First-principles data

- orthorhombic Mo5SiP2 (space group #71): r2SCAN imaginary part of the interband dielectric function at 0.5 eV 82, imaginary part of the interband dielectric function at 0.75 eV 59, imaginary part of the interband dielectric function at 1 eV 42, imaginary part of the interband dielectric function at 1.25 eV 28, imaginary part of the interband dielectric function at 1.5 eV 24, imaginary part of the interband dielectric function at 2 eV 22
- tetragonal Mg2Pt4CuSi3 (space group #115): r2SCAN imaginary part of the interband dielectric function at 0.5 eV 80, imaginary part of the interband dielectric function at 0.75 eV 66, imaginary part of the interband dielectric function at 1 eV 51, imaginary part of the interband dielectric function at 1.25 eV 30, imaginary part of the interband dielectric function at 1.5 eV 30, imaginary part of the interband dielectric function at 2 eV 17
- orthorhombic YNi4Ge (space group #65): r2SCAN imaginary part of the interband dielectric function at 3 eV 8.9, imaginary part of the interband dielectric function at 5 eV 6.1
- Hf6Ni16Si7 (space group Fm-3m): r2SCAN imaginary part of the interband dielectric function at 0.5 eV 104, imaginary part of the interband dielectric function at 0.75 eV 56, imaginary part of the interband dielectric function at 1 eV 44, imaginary part of the interband dielectric function at 1.25 eV 21, imaginary part of the interband dielectric function at 1.5 eV 19, imaginary part of the interband dielectric function at 2 eV 25
- monoclinic Li2Ag2Al (space group #12): r2SCAN imaginary part of the interband dielectric function at 3 eV 1.7, imaginary part of the interband dielectric function at 5 eV 4.6
- tetragonal CaSc2Mg (space group #99): r2SCAN imaginary part of the interband dielectric function at 3 eV 6.5, imaginary part of the interband dielectric function at 5 eV 4.0
- orthorhombic V2Ni3Rh3 (space group #47): r2SCAN imaginary part of the interband dielectric function at 3 eV 24, imaginary part of the interband dielectric function at 5 eV 6.7
- monoclinic LaRh3Bi2 (space group #11): r2SCAN imaginary part of the interband dielectric function at 0.5 eV 61, imaginary part of the interband dielectric function at 0.75 eV 40, imaginary part of the interband dielectric function at 1 eV 27, imaginary part of the interband dielectric function at 1.25 eV 24, imaginary part of the interband dielectric function at 1.5 eV 21, imaginary part of the interband dielectric function at 2 eV 14
- tetragonal Mg5RhAg (space group #123): r2SCAN imaginary part of the interband dielectric function at 3 eV 8.0, imaginary part of the interband dielectric function at 5 eV 2.2
- tetragonal LaScPd6 (space group #123): r2SCAN imaginary part of the interband dielectric function at 0.5 eV 30, imaginary part of the interband dielectric function at 0.75 eV 7.0, imaginary part of the interband dielectric function at 1 eV 3.1, imaginary part of the interband dielectric function at 1.25 eV 3.2, imaginary part of the interband dielectric function at 1.5 eV 12, imaginary part of the interband dielectric function at 2 eV 21
- ZrB (space group Pnma): r2SCAN imaginary part of the interband dielectric function at 3 eV 13, imaginary part of the interband dielectric function at 5 eV 9.9
- trigonal Ti3Pd4Sn2 (space group #164): r2SCAN imaginary part of the interband dielectric function at 0.5 eV 40, imaginary part of the interband dielectric function at 0.75 eV 35, imaginary part of the interband dielectric function at 1 eV 32, imaginary part of the interband dielectric function at 1.25 eV 30, imaginary part of the interband dielectric function at 1.5 eV 25, imaginary part of the interband dielectric function at 2 eV 17
- monoclinic TiPd8Zn2 (space group #12): r2SCAN imaginary part of the interband dielectric function at 0.5 eV 74, imaginary part of the interband dielectric function at 0.75 eV 56, imaginary part of the interband dielectric function at 1 eV 51, imaginary part of the interband dielectric function at 1.25 eV 43, imaginary part of the interband dielectric function at 1.5 eV 41, imaginary part of the interband dielectric function at 2 eV 31
- tetragonal Ta3Mo (space group #129): r2SCAN imaginary part of the interband dielectric function at 0.5 eV 72, imaginary part of the interband dielectric function at 0.75 eV 32, imaginary part of the interband dielectric function at 1 eV 24, imaginary part of the interband dielectric function at 1.25 eV 13, imaginary part of the interband dielectric function at 1.5 eV 13, imaginary part of the interband dielectric function at 2 eV 18
- trigonal Ca2Pt7Si12 (space group #147): r2SCAN imaginary part of the interband dielectric function at 3 eV 15, imaginary part of the interband dielectric function at 5 eV 9.3
- MgRu2Ge (space group Cmcm): r2SCAN imaginary part of the interband dielectric function at 3 eV 9.8, imaginary part of the interband dielectric function at 5 eV 8.1
- orthorhombic Ni6ZnB3 (space group #36): r2SCAN imaginary part of the interband dielectric function at 0.5 eV 110, imaginary part of the interband dielectric function at 0.75 eV 55, imaginary part of the interband dielectric function at 1 eV 37, imaginary part of the interband dielectric function at 1.25 eV 28, imaginary part of the interband dielectric function at 1.5 eV 24, imaginary part of the interband dielectric function at 2 eV 18
- tetragonal CaTa2Rh3 (space group #123): r2SCAN imaginary part of the interband dielectric function at 0.5 eV 65, imaginary part of the interband dielectric function at 0.75 eV 45, imaginary part of the interband dielectric function at 1 eV 40, imaginary part of the interband dielectric function at 1.25 eV 25, imaginary part of the interband dielectric function at 1.5 eV 18, imaginary part of the interband dielectric function at 2 eV 16
- tetragonal BaPd2Bi2 (space group #139): r2SCAN+rVV10 imaginary part of the interband dielectric function at 3 eV 7.6, imaginary part of the interband dielectric function at 5 eV 8.8
- MgAg2Au (space group I-4m2): r2SCAN imaginary part of the interband dielectric function at 3 eV 4.4, imaginary part of the interband dielectric function at 5 eV 3.9
- rhombohedral ordered Y2Sn0.75Ge0.25Te (space group #166): r2SCAN+rVV10 imaginary part of the interband dielectric function at 0.5 eV 14, imaginary part of the interband dielectric function at 0.75 eV 12, imaginary part of the interband dielectric function at 1 eV 14, imaginary part of the interband dielectric function at 1.25 eV 15, imaginary part of the interband dielectric function at 1.5 eV 13, imaginary part of the interband dielectric function at 2 eV 11
- orthorhombic Ca2Ir3Al9 (space group #63): r2SCAN imaginary part of the interband dielectric function at 0.5 eV 66, imaginary part of the interband dielectric function at 0.75 eV 40, imaginary part of the interband dielectric function at 1 eV 30, imaginary part of the interband dielectric function at 1.25 eV 16, imaginary part of the interband dielectric function at 1.5 eV 11, imaginary part of the interband dielectric function at 2 eV 6.7
- tetragonal La2Cu4Zn3Al (space group #115): r2SCAN imaginary part of the interband dielectric function at 3 eV 6.6, imaginary part of the interband dielectric function at 5 eV 6.5
- tetragonal Mg2Ir2Ge (space group #127): r2SCAN imaginary part of the interband dielectric function at 0.5 eV 26, imaginary part of the interband dielectric function at 0.75 eV 13, imaginary part of the interband dielectric function at 1 eV 6.9, imaginary part of the interband dielectric function at 1.25 eV 4.6, imaginary part of the interband dielectric function at 1.5 eV 4.2, imaginary part of the interband dielectric function at 2 eV 13